Simulation summary

Calculations on InAl3Sb4 in Pmm2 with DFT (LDA) yield a calculated direct band gap of 0.999 eV.
Calculations on Ba3PbTa2O9 in P-3m1 with DFT-r2SCAN yield a ΔEf of -2.97 eV per atom.
With DFT-r2SCAN, we obtain for AgHf2TeO8 in Cmmm (remark: elastically unstable) a stiffness matrix element C11 of 383 GPa, a stiffness matrix element C12 of 25.7 GPa, a stiffness matrix element C13 of 148 GPa, a stiffness matrix element C22 of 445 GPa, a stiffness matrix element C23 of 135 GPa and a stiffness matrix element C33 of 374 GPa.
Calculations on CsCdBiCl6 in P312 (on the lattice of TlCdBiCl6) with EV93 yield an ε∞ (isotropic average) of 3.003, an isotropically averaged refractive index n(λ → ∞) of 1.733 and a refractive index difference ne − no of -0.095.
Calculations on the Mössbauer hyperfine parameters of 237Np in Li2AuNpO6 in C2/m with DFT-r2SCAN yield a Np isomer shift δ (vs. NpAl2) of -79 mm/s.
Calculations on W2CoIr in Pmma (2 + 2 superlattice) with DFT-PBEsol yield an atomic volume of 13.8 Å3/atom.
With r²SCAN+rVV10, we obtain for Rb3Pa2NpTe6 in C2/m a magnitude of the spin contribution to the protactinium magnetic moment in the presence of SOC of 1.36 Bohr magnetons and a magnitude of the spin contribution to the neptunium magnetic moment in the presence of SOC of 3.80 Bohr magnetons.
Calculations on LaPtCuSn2 in P21/m with DFT-r2SCAN yield a g(EF) of 0.42 per eV per atom.
With DFT-HSE06, we obtain for BaTiS3 in P4mm a ΔEf of -1.78 eV per atom.
With r²SCAN+rVV10, we obtain for the Mössbauer hyperfine parameters of 119Sn in In2Sn2Bi in I4/mmm a δ(Sn) relative to CaSnO3 or SnO2 of 2.87 mm/s, a quadrupole splitting (QS) at the Sn site of 0.27 mm/s, an EFG Vzz (Sn) of -3.22 ×10²¹ V/m² and an EFG asymmetry (Sn) of 0.00.
With r²SCAN0, we obtain for Heusler Ru2MnSi a ΔEf of -0.68 eV per atom.
Calculations on KNa2CdH5 in Immm with DFT-PBEsol yield an electron effective mass m* of 0.36 m_e.
With DFT-r2SCAN, we obtain for CaPd2Pt in R-3m a real part of the dielectric function at 633 nm of -8.9 and an imaginary permittivity ε″ at 633 nm of 19.
With DFT-HSE06, we obtain for the (100) surface of Fe6Ga2Al in C2/m (3.9 Å film) a maximum local spin moment of 3.332 Bohr magnetons.
With SOGGA, we obtain for Ti6C in P-31m an average DOS within approximately ±0.2 eV of the Fermi level of 0.943 states/eV per atom.
Calculations on Tb3SbO7 in Cmcm with DFT-r2SCAN yield a high-frequency dielectric constant of 3.99, an ε_ion of 26.6, a refractive index of 2.00, a birefringence Δn of 0.008, a sub-gap reflectivity R of 0.111 and an optical polarizability of 17.5 Å³ per formula unit.
Calculations on Fe2RhPt in P4/mmm with DFT-r2SCAN yield a stiffness matrix element C11 of 293 GPa, a stiffness matrix element C12 of 153 GPa, a stiffness matrix element C13 of 187 GPa, a stiffness matrix element C33 of 302 GPa, a stiffness matrix element C44 of 135 GPa and a stiffness matrix element C66 of 145 GPa.
With r²SCAN+rVV10, we obtain for WTeSe in P63mc a K0 of 47 GPa.
With r²SCAN+rVV10, we obtain for Li2HgGa2I6 in P-1 a nearest-neighbour bond length d(Hg–Ga) of 2.53 Å, a nearest-neighbour bond length d(Ga–I) of 2.62 Å and a nearest-neighbour bond length d(Li–I) of 2.72 Å.
With DFT-r2SCAN, we obtain for MgP4O11 (magnesium ultraphosphate) in P21/c a Fröhlich polaron constant α of conduction electrons of 2.09, an electron-polaron binding energy Eb of 185 meV, an electron effective mass including polaronic renormalisation of 0.84 m_e, a valence-band Fröhlich constant of 9.55 and a mean LO phonon frequency ωLO of 87 meV.
Calculations on CoAuTe4 in P2/m with r²SCAN+rVV10 yield a cobalt site moment of 0.21 Bohr magnetons.
Calculations on Mo on Sb's site in Ba4Sb6O19 in I23 with r²SCAN with HSE06 band edges yield a ZPL energy for hole capture by the 0 charge state of 1.65 eV, a structural relaxation energy after a defect of charge 0 captures a hole of 0.80 eV, a mean energy of the phonons coupled to hole capture by a centre of charge 0 of 79 meV, a HR factor S, lower limit (h⁺ capture, charge state 0) of 10.1, a classical NMP hole-capture barrier (initial charge state 0) of 0.23 eV and an Eem (radiative h⁺ capture, initial charge 0) of 0.85 eV.
With PBEsol+D3(BJ), we obtain for Na5InF8 in R-3m (started as R-3m) a ΔEf of -2.77 eV per atom.
With r²SCAN with HSE06 band edges, we obtain for Mo2B/Ga2AsP(001) (remark: this method failed its lab check) an n-type Schottky barrier of 0.74 eV and a p-type Schottky barrier of 1.07 eV.
With DFT-r2SCAN, we obtain for Ni3Cu2 in R-3m a ΔEf of 0.02 eV per atom.
With DFT-r2SCAN, we obtain for Zn2Ni3SbO8 in R-3m a mass per unit volume of 6.20 g/cm3, a formation energy ΔEcp relative to the most competing phases of -22 meV/atom, a cohesive energy of 4.45 eV per atom and an electronic DOS g(EF) of 0.20 per eV per atom.
Calculations on YPdCuGe2 in I-4m2 with DFT-r2SCAN yield an average Bader charge of Y of 1.74 e, an average Bader charge of Pd of -0.71 e, an average Bader charge of Cu of -0.07 e and an average Bader charge of Ge of -0.48 e.
With DFT-r2SCAN, we obtain for Sc4In3N7 in Immm a lattice parameter a of 3.243 Å, a b lattice parameter of 4.574 Å and a c-axis lattice parameter of 22.49 Å.
Calculations on a MgIrAsO6(0001) slab in P-31c (terminated by a half layer of Mg, with 3 O beneath) with DFT-r2SCAN yield a shift of the outer Mg atoms toward the vacuum, relative to the slab midplane of -1.57 Å.
Calculations on K2CuVS4 in Fddd with r²SCAN+rVV10 yield an average Bader volume of K of 21.1 Å³, an average Bader volume of Cu of 13.4 Å³, an average Bader volume of V of 9.5 Å³ and an average Bader volume of S of 31.6 Å³.
Calculations on CaNi2(PO4)2 in R-3 with r²SCAN+U yield a nearest-neighbour bond length d(P–O) of 1.50 Å, a nearest-neighbour bond length d(Ni–O) of 2.05 Å and a nearest-neighbour bond length d(Ca–O) of 2.76 Å.
Calculations on Ni7Cu in Fm-3m with PET-OMat-S (machine-learned potential) yield a minimum optical phonon frequency ω_min at the Γ point (imaginary modes negative) of 142.7 cm⁻¹.